Simulation summary

Within DFT-r2SCAN, wolframite-type WMgO₄ [P2/c] is found to have an energy separation between the two highest valence bands of 0.00 eV.
zirconium titanium nickel silicide (ZrTiNiSi₃) [Amm2] was studied in PET-OMat-S (machine-learned potential), where its ΔH_f equals -0.5 eV/atom.
CaNiSi2O6 [C2/c] (at 600 K) was studied in r²SCAN+U, where its upper cut-off frequency enclosing 50% of the integrated spectral thermal conductivity κ(ω) equals 93 cm-1 and its upper cut-off frequency enclosing 90% of the integrated spectral thermal conductivity κ(ω) equals 366 cm-1.
Within r²SCAN+rVV10, the Ca-In-Bi compound Ca₂In₄Bi₃ [C2/m] is found to have a R(450 nm) of 73 %, a R(550 nm) of 71 %, a R(633 nm) of 70 % and a R(650 nm) of 70 %.